formula; symmetry; theory; max. principal optical refractive index extrapolated to zero photon energy; Wemple–DiDomenico oscillator energy [eV]
Be5Ge2N6; P21212; r2SCAN with the gap of HSE06, with independent particles; 2.13; 10.3